{"formula": "Ti3Bi6TeO18", "sg": "P1", "case": "n-type conduction", "xc": "r2SCAN + SOC", "S at carrier concentration 1e+18 cm⁻³ and T = 900 K [uV/K]": -684, "S at carrier concentration 1e+19 cm⁻³ and T = 900 K [uV/K]": -486, "S at carrier concentration 1e+20 cm⁻³ and T = 900 K [uV/K]": -289, "S at carrier concentration 1e+21 cm⁻³ and T = 900 K [uV/K]": -102}